| Crystal | Symmetry | Method | Result |
|---|---|---|---|
| CsRbBr2F2 | Cmcm | PBEsol | unit-cell volume 677.5 Å³; number of formula units Z 4; volume per atom 28.23 Å³ |
| MnNi2Rh3 | Cmmm | r2SCAN | cell volume 152.3 Å³; number of atoms in the cell 12 |
| InGaSeTe | R3m | LDA | cell volume (hexagonal axes, 12 atoms) 345.4 Å³; volume per atom 28.78 Å³ |
| CaPd4Te2 | P42/mnm | r2SCAN | cell volume 277.5 Å³; number of formula units Z 2 |